Simulation summary

HSE06 gives O on N's site next to interstitial O in beta-Si3N4 [P63/m] (remark: the host may rearrange around O_N(-3); some electrons of O_N(-3) may be the host's own; the host may rearrange around O_i(-2)) a pairing energy for Fermi level at the conduction band minimum (energy released on pairing) of -1.03 eV. HSE06 gives a lithium–cadmium defect pair (Li$_{Ga}$–Cd$_{Ga}$) in alpha-gallium(III) nitride a pairing energy for Cd$_{Ga}^{1-}$ + Li$_{Ga}^{1-}$ → (Cd$_{Ga}$-Li$_{Ga}$)$^{2-}$ (energy released on pairing) of -0.13 eV and a pairing energy for Cd$_{Ga}^{1-}$ + Li$_{Ga}^{2-}$ → (Cd$_{Ga}$-Li$_{Ga}$)$^{3-}$ (energy released on pairing) of -0.95 eV. HSE06 predicts that As on B's site next to interstitial H in cubic BAs [F-43m] has a pairing energy for Fermi level at the valence band maximum (energy released on pairing) of 0.27 eV, a pairing energy for Fermi level in the middle of the gap (energy released on pairing) of 1.73 eV, a pairing energy for Fermi level at the conduction band minimum (energy released on pairing) of 0.74 eV and a pairing energy for neutral pair from neutral constituents (energy released on pairing) of 1.45 eV. HSE06 predicts that La on Ca's site next to Na on Ca's site in CaF2 [Fm-3m] (remark: the host may rearrange around La_Ca–Na_Ca(-2); the host may rearrange around La_Ca(-2); some electrons of La_Ca(-2) may be the host's own; a lower state of La_Ca(-2) may be missing) has a pairing energy for Fermi level at the conduction band minimum (energy released on pairing) of -0.36 eV. r²SCAN predicts that a carbon–arsenic defect pair (C$_{O}$–As$_{Si}$) in quartz (silicon dioxide) [P3$_{2}$21, No. 154] (remark: As_Si–C_O can rearrange into a lower defect) has a pairing energy for As$_{Si}^{0}$ + C$_{O}^{0}$ → (As$_{Si}$-C$_{O}$)$^{0}$ (energy released on pairing) of 3.11 eV and a pairing energy for As$_{Si}^{1-}$ + C$_{O}^{0}$ → (As$_{Si}$-C$_{O}$)$^{1-}$ (energy released on pairing) of 2.29 eV. PBE0 gives Sr on Hf's site next to Sr on Hf's site in HfZrO4 [Pc] (an ordered alloy) (remark: Sr_Hf–Sr_Hf(-4) can rearrange into a lower defect) a pairing energy for Sr$_{Hf}^{2-}$ + Sr$_{Hf}^{2-}$ → (Sr$_{Hf}$-Sr$_{Hf}$)$^{4-}$ (energy released on pairing) of -0.70 eV. HSE06 gives a hydrogen–lanthanum defect pair (H$_{i}$–La$_{Zr}$) in baddeleyite (zirconium dioxide) a pairing energy for La$_{Zr}^{0}$ + H$_{i}^{1+}$ → (La$_{Zr}$-H$_{i}$)$^{1+}$ (energy released on pairing) of 0.17 eV, a pairing energy for La$_{Zr}^{1-}$ + H$_{i}^{1+}$ → (La$_{Zr}$-H$_{i}$)$^{0}$ (energy released on pairing) of 0.40 eV and a pairing energy for La$_{Zr}^{1-}$ + H$_{i}^{1-}$ → (La$_{Zr}$-H$_{i}$)$^{2-}$ (energy released on pairing) of 0.12 eV. HSE06 predicts that In on Si's site next to interstitial Na in diamond cubic Si [Fd-3m] has a pairing energy for Fermi level at the valence band maximum (energy released on pairing) of 0.54 eV, a pairing energy for Fermi level in the middle of the gap (energy released on pairing) of 0.67 eV, a pairing energy for Fermi level at the conduction band minimum (energy released on pairing) of 0.67 eV and a pairing energy for neutral pair from neutral constituents (energy released on pairing) of 1.68 eV. PBE0 predicts that a vacancy–titanium defect pair (V$_{Hf}$–Ti$_{Hf}$) in o-hafnia [Pca2$_{1}$, No. 29] (remark: the host may rearrange around Ti_Hf–v_Hf(0); Ti_Hf–v_Hf can rearrange into a lower defect; v_Hf(0) can rearrange into a lower defect; the host may rearrange around v_Hf(0); v_Hf can rearrange into a lower defect) has a pairing energy for Ti$_{Hf}^{0}$ + V$_{Hf}^{0}$ → (Ti$_{Hf}$-V$_{Hf}$)$^{0}$ (energy released on pairing) of 0.52 eV. PBE0 predicts that a vacancy–carbon defect pair (V$_{Al}$–C$_{Al}$) in α-aluminum oxide [R$\bar{3}$c, No. 167] (remark: C_Al–v_Al(-5) may not be converged; the host may rearrange around C_Al(-2); v_Al can rearrange into a lower defect) has a pairing energy for C$_{Al}^{2-}$ + V$_{Al}^{3-}$ → (C$_{Al}$-V$_{Al}$)$^{5-}$ (energy released on pairing) of -1.26 eV. HSE06 predicts that a hydrogen–nitrogen defect pair (H$_{i}$–N$_{As}$) in zinc blende gallium(III) arsenide [F$\bar{4}$3m, No. 216] has a pairing energy for N$_{As}^{0}$ + H$_{i}^{1+}$ → (N$_{As}$-H$_{i}$)$^{1+}$ (energy released on pairing) of 1.34 eV and a pairing energy for N$_{As}^{0}$ + H$_{i}^{1+}$ + e⁻ → (N$_{As}$-H$_{i}$)$^{0}$ (energy released on pairing) of 1.68 eV. r²SCAN gives a hydrogen–indium defect pair (H$_{i}$–In$_{Zn}$) in wurtzite zinc(II) oxide a pairing energy for In$_{Zn}^{1+}$ + H$_{i}^{1+}$ → (In$_{Zn}$-H$_{i}$)$^{2+}$ (energy released on pairing) of -0.52 eV. HSE06 predicts that a selenium–fluorine defect pair (Se$_{S}$–F$_{S}$) in 2H-molybdenum disulphide [P6$_{3}$/mmc, No. 194] (remark: F_S–Se_S(0) has its parts in two layers) has a pairing energy for Fermi level in the middle of the gap (energy released on pairing) of 0.01 eV and a pairing energy for neutral pair from neutral constituents (energy released on pairing) of 0.01 eV. r²SCAN gives a scandium–aluminum defect pair (Sc$_{Si}$–Al$_{Si}$) in 4H-silicon carbide [P6$_{3}$mc, No. 186] a pairing energy for Al$_{Si}^{1-}$ + Sc$_{Si}^{0}$ → (Al$_{Si}$-Sc$_{Si}$)$^{1-}$ (energy released on pairing) of 0.15 eV and a pairing energy for Al$_{Si}^{1-}$ + Sc$_{Si}^{1-}$ → (Al$_{Si}$-Sc$_{Si}$)$^{2-}$ (energy released on pairing) of -0.45 eV. HSE06 predicts that an aluminum–aluminum defect pair (Al$_{B}$–Al$_{B}$) in hexagonal boron nitride (remark: Al_B–Al_B(0) has rearranged away from the named sites) has a pairing energy for Al$_{B}^{0}$ + Al$_{B}^{0}$ → (Al$_{B}$-Al$_{B}$)$^{0}$ (energy released on pairing) of 0.44 eV. HSE06 gives a nitrogen–nitrogen defect pair (N$_{O}$–N$_{O}$) in magnesia [Fm$\bar{3}$m, No. 225] a pairing energy for N$_{O}^{1+}$ + N$_{O}^{2+}$ → (N$_{O}$-N$_{O}$)$^{3+}$ (energy released on pairing) of 4.03 eV, a pairing energy for N$_{O}^{1+}$ + N$_{O}^{1+}$ → (N$_{O}$-N$_{O}$)$^{2+}$ (energy released on pairing) of 2.80 eV, a pairing energy for N$_{O}^{1-}$ + N$_{O}^{0}$ → (N$_{O}$-N$_{O}$)$^{1-}$ (energy released on pairing) of 0.46 eV and a pairing energy for N$_{O}^{1-}$ + N$_{O}^{1-}$ → (N$_{O}$-N$_{O}$)$^{2-}$ (energy released on pairing) of -0.52 eV. HSE06 predicts that a magnesium–magnesium defect pair (Mg$_{In}$–Mg$_{In}$) in zinc blende indium(III) phosphide [F$\bar{4}$3m, No. 216] has a pairing energy for Fermi level in the middle of the gap (energy released on pairing) of -0.30 eV and a pairing energy for Fermi level at the conduction band minimum (energy released on pairing) of -0.30 eV. PBE0 gives a tin–magnesium defect pair (Sn$_{In}$–Mg$_{Zn}$) in IGZO [P2/m, No. 10] (chemically ordered alloy) a pairing energy for Mg$_{Zn}^{0}$ + Sn$_{In}^{1+}$ → (Mg$_{Zn}$-Sn$_{In}$)$^{1+}$ (energy released on pairing) of 0.01 eV. r²SCAN predicts that a vacancy–arsenic defect pair (V$_{Cd}$–As$_{Te}$) in zinc blende cadmium telluride (remark: the host may rearrange around As_Te–v_Cd(-1); As_Te–v_Cd can rearrange into a lower defect) has a pairing energy for As$_{Te}^{1-}$ + V$_{Cd}^{0}$ → (As$_{Te}$-V$_{Cd}$)$^{1-}$ (energy released on pairing) of 0.37 eV. HSE06 predicts that a hydrogen–calcium defect pair (H$_{i}$–Ca$_{Ga}$) in beta-gallium(III) oxide [C2/m, No. 12] has a pairing energy for Fermi level at the host's own trapped hole's level (energy released on pairing) of 0.31 eV, a pairing energy for Fermi level in the middle of the gap (energy released on pairing) of 0.81 eV, a pairing energy for Fermi level at the conduction band minimum (energy released on pairing) of 0.81 eV and a pairing energy for neutral pair from neutral constituents (energy released on pairing) of 4.23 eV. r²SCAN gives a vacancy–yttrium defect pair (V$_{O}$–Y$_{Ge}$) in hexagonal germania (remark: Y_Ge can rearrange into a lower defect) a pairing energy for Y$_{Ge}^{1-}$ + V$_{O}^{2+}$ → (Y$_{Ge}$-V$_{O}$)$^{1+}$ (energy released on pairing) of 2.63 eV.